Task: estimate the r2SCAN+rVV10 result for B1 strontium selenide.
Answer: DOS effective mass m$_d$* of the conduction band 0.97 m₀, conduction band effective density of states N$_c$ at room temperature 2.4e+19 cm⁻³, energy separation between the two lowest conduction bands 3.24 eV, hole effective mass m$_p$* 0.81 m₀, density-of-states mass m$_d$* for holes 1.7 m₀ and effective valence band density of states (300 K) 5.7e+19 cm⁻³

Q: What does r2SCAN+U give for Na$_3$LiMn$_2$O$_6$ in C2/m?
A: The DOS effective mass m$_d$* of the conduction band is 5.1 m₀, the conduction band effective density of states N$_c$ at room temperature is 2.9e+20 cm⁻³, the ΔE to next CB (same spin) is 0.22 eV, the hole effective mass m$_p$* is 4.6 m₀, the density-of-states mass m$_d$* for holes is 7.9 m₀ and the effective valence band density of states (300 K) is 5.6e+20 cm⁻³.

Task: estimate the r²SCAN result for lithium scandate in I4$_1$/amd.
Answer: DOS effective mass m$_d$* of the conduction band 0.88 m₀, conduction band effective density of states N$_c$ at room temperature 2.1e+19 cm⁻³, energy separation between the two lowest conduction bands 0.78 eV, hole effective mass m$_p$* 1.6 m₀, density-of-states mass m$_d$* for holes 5.4 m₀ and effective valence band density of states (300 K) 3.2e+20 cm⁻³

Q: What does r²SCAN give for NaAc(SO$_4$)$_2$ in P$\bar{1}$?
A: The DOS effective mass m$_d$* of the conduction band is 0.48 m₀, the conduction band effective density of states N$_c$ at room temperature is 8.4e+18 cm⁻³, the energy separation between the two lowest conduction bands is 0.66 eV, the hole effective mass m$_p$* is 6.4 m₀, the density-of-states mass m$_d$* for holes is 8.4 m₀ and the effective valence band density of states (300 K) is 6.1e+20 cm⁻³.

Q: What does r²SCAN give for Rb$_2$NaHoF$_6$ in I4/m?
A: The DOS effective mass m$_d$* of the conduction band is 0.51 m₀, the conduction band effective density of states N$_c$ at room temperature is 9e+18 cm⁻³, the energy separation between the two lowest conduction bands is 1.81 eV, the hole effective mass m$_p$* is 7.6 m₀, the density-of-states mass m$_d$* for holes is 22 m₀ and the effective valence band density of states (300 K) is 2.7e+21 cm⁻³.

Task: estimate the r2SCAN+rVV10 result for LaIBrF in R3m.
Answer: DOS effective mass m$_d$* of the conduction band 6.8 m₀, conduction band effective density of states N$_c$ at room temperature 4.4e+20 cm⁻³, energy separation between the two lowest conduction bands 0.20 eV, hole effective mass m$_p$* 1.5 m₀, density-of-states mass m$_d$* for holes 3.3 m₀ and effective valence band density of states (300 K) 1.5e+20 cm⁻³

Task: estimate the r2SCAN+rVV10 result for C19H16F4O in P-1.
Answer: DOS effective mass m$_d$* of the conduction band 7.4 m₀, conduction band effective density of states N$_c$ at room temperature 5e+20 cm⁻³, energy separation between the two lowest conduction bands 0.05 eV, hole effective mass m$_p$* 9.6 m₀, density-of-states mass m$_d$* for holes 6.7 m₀ and effective valence band density of states (300 K) 4.3e+20 cm⁻³

Task: estimate the r²SCAN result for CaZn$_2$F$_6$ in P$\bar{3}$1m.
Answer: DOS effective mass m$_d$* of the conduction band 0.55 m₀, conduction band effective density of states N$_c$ at room temperature 1e+19 cm⁻³, energy separation between the two lowest conduction bands 3.53 eV, hole effective mass m$_p$* 5.4 m₀, density-of-states mass m$_d$* for holes 8.4 m₀ and effective valence band density of states (300 K) 6.1e+20 cm⁻³

Task: estimate the r2SCAN+rVV10 result for CsRbVSe3 in C2/m.
Answer: DOS effective mass m$_d$* of the conduction band 3.3 m₀, conduction band effective density of states N$_c$ at room temperature 1.5e+20 cm⁻³, ΔE to next CB (same spin) 0.03 eV, hole effective mass m$_p$* 6.6 m₀, density-of-states mass m$_d$* for holes 8.3 m₀ and effective valence band density of states (300 K) 6e+20 cm⁻³

Task: estimate the r2SCAN+U result for Cs$_2$BaCo$_2$O$_6$ in C2/m.
Answer: DOS effective mass m$_d$* of the conduction band 16 m₀, conduction band effective density of states N$_c$ at room temperature 1.6e+21 cm⁻³, ΔE to next CB (same spin) 0.96 eV, hole effective mass m$_p$* 5.3 m₀, density-of-states mass m$_d$* for holes 9.7 m₀ and effective valence band density of states (300 K) 7.6e+20 cm⁻³

Q: What does r2SCAN+rVV10 give for Rb3KNp2Te6 in C2/m?
A: The DOS effective mass m$_d$* of the conduction band is 11 m₀, the conduction band effective density of states N$_c$ at room temperature is 9.6e+20 cm⁻³, the ΔE to next CB (same spin) is 0.09 eV, the hole effective mass m$_p$* is 1.4 m₀, the density-of-states mass m$_d$* for holes is 2.7 m₀ and the effective valence band density of states (300 K) is 1.1e+20 cm⁻³.

Q: What does r²SCAN give for KEuP4O12 in P21/c?
A: The DOS effective mass m$_d$* of the conduction band is 18 m₀, the conduction band effective density of states N$_c$ at room temperature is 1.9e+21 cm⁻³, the ΔE to next CB (same spin) is 0.00 eV, the energy distance to the bottom of the conduction band of opposite spin is 3.79 eV, the hole effective mass m$_p$* is 41 m₀ and the density-of-states mass m$_d$* for holes is 12 m₀.

Q: What does r2SCAN+rVV10 give for Rb$_2$ZrAs$_2$ in Ibam?
A: The DOS effective mass m$_d$* of the conduction band is 1.8 m₀, the conduction band effective density of states N$_c$ at room temperature is 6.3e+19 cm⁻³, the energy separation between the two lowest conduction bands is 0.01 eV, the hole effective mass m$_p$* is 0.52 m₀, the density-of-states mass m$_d$* for holes is 1.1 m₀ and the effective valence band density of states (300 K) is 3e+19 cm⁻³.

Q: What does r2SCAN+rVV10 give for RbNaMg2As2 in P4mm?
A: The DOS effective mass m$_d$* of the conduction band is 0.17 m₀, the conduction band effective density of states N$_c$ at room temperature is 1.8e+18 cm⁻³, the energy separation between the two lowest conduction bands is 1.13 eV, the hole effective mass m$_p$* is 0.79 m₀, the density-of-states mass m$_d$* for holes is 3.4 m₀ and the effective valence band density of states (300 K) is 1.6e+20 cm⁻³.

Task: estimate the r2SCAN+U result for LiWP2O7 in P21.
Answer: DOS effective mass m$_d$* of the conduction band 0.32 m₀, conduction band effective density of states N$_c$ at room temperature 4.6e+18 cm⁻³, ΔE to next CB (same spin) 1.03 eV, energy distance to the bottom of the conduction band of opposite spin 0.31 eV, hole effective mass m$_p$* 14 m₀ and density-of-states mass m$_d$* for holes 11 m₀

Task: estimate the r2SCAN+rVV10 result for Rb$_4$Pr$_3$BiS$_8$ in R$\bar{3}$m.
Answer: DOS effective mass m$_d$* of the conduction band 1.1 m₀, conduction band effective density of states N$_c$ at room temperature 2.9e+19 cm⁻³, energy separation between the two lowest conduction bands 0.00 eV, hole effective mass m$_p$* 1.7 m₀, density-of-states mass m$_d$* for holes 6.9 m₀ and effective valence band density of states (300 K) 4.5e+20 cm⁻³

Task: estimate the r²SCAN result for LaOS in I4/mmm.
Answer: DOS effective mass m$_d$* of the conduction band 1.0 m₀, conduction band effective density of states N$_c$ at room temperature 2.5e+19 cm⁻³, energy separation between the two lowest conduction bands 0.33 eV, hole effective mass m$_p$* 1.1 m₀, density-of-states mass m$_d$* for holes 1.7 m₀ and effective valence band density of states (300 K) 5.8e+19 cm⁻³

Task: estimate the r²SCAN result for RbCaPO$_4$ in P2$_1$/m.
Answer: DOS effective mass m$_d$* of the conduction band 0.51 m₀, conduction band effective density of states N$_c$ at room temperature 9e+18 cm⁻³, energy separation between the two lowest conduction bands 1.31 eV, hole effective mass m$_p$* 11 m₀, density-of-states mass m$_d$* for holes 9.4 m₀ and effective valence band density of states (300 K) 7.3e+20 cm⁻³

Q: What does r²SCAN give for langasite-type SNGS?
A: The DOS effective mass m$_d$* of the conduction band is 2.3 m₀, the conduction band effective density of states N$_c$ at room temperature is 9e+19 cm⁻³, the energy separation between the two lowest conduction bands is 0.40 eV, the hole effective mass m$_p$* is 5.8 m₀, the density-of-states mass m$_d$* for holes is 12 m₀ and the effective valence band density of states (300 K) is 1.1e+21 cm⁻³.

Task: estimate the r2SCAN+rVV10 result for Rb$_3$LaEr$_2$Te$_6$ in C2/m.
Answer: DOS effective mass m$_d$* of the conduction band 1.4 m₀, conduction band effective density of states N$_c$ at room temperature 4.1e+19 cm⁻³, energy separation between the two lowest conduction bands 0.16 eV, hole effective mass m$_p$* 0.61 m₀, density-of-states mass m$_d$* for holes 1.1 m₀ and effective valence band density of states (300 K) 3e+19 cm⁻³

Q: What does r²SCAN give for Rb4PbNp3O12 in Im-3m?
A: The DOS effective mass m$_d$* of the conduction band is 6.0 m₀, the conduction band effective density of states N$_c$ at room temperature is 3.6e+20 cm⁻³, the ΔE to next CB (same spin) is 0.00 eV, the density-of-states mass m$_d$* for holes is 47 m₀, the effective valence band density of states (300 K) is 8.2e+21 cm⁻³ and the energy offset ΔE to the next same-spin valence band is 0.00 eV.

Q: What does r²SCAN give for Ba4LuSbO8 in Cmmm?
A: The DOS effective mass m$_d$* of the conduction band is 0.57 m₀, the conduction band effective density of states N$_c$ at room temperature is 1.1e+19 cm⁻³, the energy separation between the two lowest conduction bands is 0.60 eV, the hole effective mass m$_p$* is 4.7 m₀, the density-of-states mass m$_d$* for holes is 5.0 m₀ and the effective valence band density of states (300 K) is 2.8e+20 cm⁻³.

Task: estimate the r2SCAN+rVV10 result for C$_4$H$_{10}$BN$_3$ in P2$_1$/c.
Answer: DOS effective mass m$_d$* of the conduction band 7.1 m₀, conduction band effective density of states N$_c$ at room temperature 4.7e+20 cm⁻³, energy separation between the two lowest conduction bands 0.00 eV, hole effective mass m$_p$* 8.8 m₀, density-of-states mass m$_d$* for holes 10 m₀ and effective valence band density of states (300 K) 8.4e+20 cm⁻³

Task: estimate the r²SCAN result for RbSrSiO3(OH) in P21.
Answer: DOS effective mass m$_d$* of the conduction band 0.47 m₀, conduction band effective density of states N$_c$ at room temperature 8.1e+18 cm⁻³, energy separation between the two lowest conduction bands 1.32 eV, hole effective mass m$_p$* 3.1 m₀, density-of-states mass m$_d$* for holes 7.2 m₀ and effective valence band density of states (300 K) 4.8e+20 cm⁻³